{"formula": "F6H3N", "sg": "#146", "xc": "BSE on r²SCAN", "linear dichroism of the N K edge [Mb]": 16.210, "depth of the N K edge's first peak under the conduction band by the Bethe-Salpeter equation [eV]": 9.4}
{"formula": "F5H4NO2", "sg": "#1", "xc": "BSE on r²SCAN", "linear dichroism of the N K edge [Mb]": 21.996, "depth of the N K edge's first peak under the conduction band by the Bethe-Salpeter equation [eV]": 8.9}